Calculated properties

* magnesium fluorozirconate [Fm-3m, No. 225]: r2SCAN + SOC conduction spin splitting coefficient α 0.00 eV Å